Pt7Ge4 (space group Imm2) was studied in r2SCAN meta-GGA, where its theoretical bandgap energy equals 0.00 eV.

Within HSE06+D3, zinc-blende InAs (space group F-43m) is found to have a theoretical bandgap energy of 0.60 eV. Experiment gives InAs (F-43m) a band gap of 0.36 eV (sphalerite, at Γ).

a CaRhSi(101) slab (space group P4/nmm) (14.0 Å thick) was studied in HISS, where its theoretical bandgap energy equals 0.00 eV.

Within HSE06 hybrid DFT, BaAl2Ga2O7 (space group P63/m) is found to have a theoretical bandgap energy of 5.79 eV.